Computed values

Fe$_3$Al in P6$_3$/mmc by PBEsol+SOC -> total spin moment 6.61 μB/formula unit
Co2PtCu8 in C2/m by TM (remark: another spin order may be lower) -> total spin moment 3.47 μB/formula unit
Ca$_2$PH in R$\bar{3}$m by PBE -> total spin moment 0.00 μB/formula unit
Ti$_5$Mn$_4$Sn in P4/mmm by r²SCAN -> total spin moment 0.00 μB/formula unit
FePt12Ga3 in P4/mmm by r²SCAN -> total spin moment 0.00 μB/formula unit
FePd$_3$Ni$_4$ in I4/mmm by SOGGA (remark: another spin order may be lower) -> total spin moment 6.60 μB/formula unit
YFeNi$_3$Pt in P$\bar{6}$m2 by r²SCAN (remark: another spin order may be lower) -> total spin moment 4.38 μB/formula unit
wurtzite AlSb in P63mc by r²SCAN+rVV10 -> total spin moment 0.00 μB/formula unit
LiSbS2 in R-3m by r²SCAN -> total spin moment 0.00 μB/formula unit
ReNi$_2$ in P6$_3$/mmc by r²SCAN -> total spin moment 1.20 μB/formula unit
Ba$_2$NH in P6$_3$/mmc by r²SCAN+rVV10 -> total spin moment 0.00 μB/formula unit
BaFeV$_2$O$_7$ in Pmn2$_1$ by PBE+U (remark: another spin order may be lower) -> total spin moment 6.00 μB/formula unit
ScTiCu$_4$Ga$_2$ in P4/mmm by LDA -> total spin moment 0.31 μB/formula unit
Ti$_3$PtP$_2$ in Pmc2$_1$ by r²SCAN+rVV10 -> total spin moment 0.00 μB/formula unit
Pb$_{15}$Zr$_{16}$O$_{45}$(TeO$_3$) in C2 by HSE06 -> total spin moment 0.00 μB/formula unit
KCuTe in P6$_3$/mmc by r²SCAN+rVV10 -> total spin moment 0.00 μB/formula unit
Na$_4$Zn$_3$V$_3$O$_{12}$Cl in R3c by r²SCAN -> total spin moment 0.00 μB/formula unit
CuGaGeS$_4$ in I$\bar{4}$ by r²SCANh -> total spin moment 0.00 μB/formula unit
Fe2Nb4O13 in C2/m by r²SCAN+U+rVV10 -> total spin moment 0.00 μB/formula unit
CsNbPt in P4/nmm by r²SCAN -> total spin moment 0.00 μB/formula unit
Cs$_3$LiAuI$_5$ in Cm by r²SCAN+rVV10 -> total spin moment 0.00 μB/formula unit
Bi$_2$NiMnO$_6$ in P2$_1$/c by r²SCAN+U -> total spin moment 5.0 μB/formula unit
CsTbW$_2$O$_8$ in C2/c by r²SCAN (remark: 4f moments left out) -> total spin moment 0.00 μB/formula unit
CrNi$_3$B$_4$ in Pm by r²SCAN -> total spin moment 0.50 μB/formula unit
Na$_2$ReI$_6$ in P$\bar{3}$1m by rVV10 (remark: not the ground state) -> total spin moment 3.00 μB/formula unit
Cs2Li2Zn3Se5 in Cm by r²SCAN -> total spin moment 0.00 μB/formula unit
U$_2$Pt$_2$In in P4/mbm by r²SCAN -> total spin moment 0.00 μB/formula unit
LaOs$_3$B$_2$ in P6/mmm by PBE -> total spin moment 0.00 μB/formula unit
NaBa$_2$O in Cmme by r²SCAN -> total spin moment 0.00 μB/formula unit
Rh$_3$PtB in C2/m by r²SCAN -> total spin moment 2.23 μB/formula unit
BaCuScS$_3$ in Cmcm by r²SCAN+rVV10 -> total spin moment 0.00 μB/formula unit
K2Fe2Nb4O13 in C2/m by PBE+U (remark: another spin order may be lower) -> total spin moment 8.00 μB/formula unit